We ran r2SCAN on Zr4Ta5Os2Al (Amm2) and found that its total spin moment is 0.00 μB/formula unit.
When Mg₃CdCo₂Te₆ (Pm, monoclinic) is calculated with PBE (remark: another spin order may be lower), the total spin moment is 5.29 μB/formula unit.
We ran HSE06 on Fe2Rh6B (Fm-3m) and found that its total spin moment is 9.78 μB/formula unit.
We ran r2SCAN on La₂Co₄GeSb₃ (P4̄m2, tetragonal) (remark: another spin order may be lower) and found that its total spin moment is 2.03 μB/formula unit.
We ran r2SCAN on RbTlPb2Se6 (P1) and found that its total spin moment is 0.00 μB/formula unit.
We ran r2SCAN on Ti₄AlSiN₂ (Pmma, orthorhombic) and found that its total spin moment is 0.00 μB/formula unit.
We ran r2SCAN on ThRhAs (Pnma, orthorhombic) and found that its total spin moment is 0.00 μB/formula unit.
We ran r2SCAN on Mn₃Rh₄Zn (Pmmm, orthorhombic) and found that its total spin moment is 0.00 μB/formula unit.
When cubic perovskite CsHgF₃ (Pm3̄m, cubic) is calculated with r2SCAN, the total spin moment is 0.00 μB/formula unit.
We ran r2SCAN on Ti₂BiN (Pmmn, orthorhombic) and found that its total spin moment is 0.00 μB/formula unit.
When AgScV₂O₆ (P4/mmm, tetragonal) is calculated with PBEsol (remark: doubtful; another spin order may be lower), the total spin moment is 1.55 μB/formula unit.
When K₂BaIrO₄ (I4̄m2, tetragonal) is calculated with vdW-DF-C09, the total spin moment is 0.00 μB/formula unit.
When Cu₃SiO₄ (I4̄2m, tetragonal) is calculated with r2SCAN+U, the total spin moment is 0.00 μB/formula unit.
When Zr₃O (Cmc2₁, orthorhombic) is calculated with PBEsol, the total spin moment is 0.00 μB/formula unit.
We ran PBE on HfBeB (P6̄m2, hexagonal) and found that its total spin moment is 0.00 μB/formula unit.
When RbKFeF₅ (C2/m, monoclinic) is calculated with r2SCAN, the total spin moment is 0.00 μB/formula unit.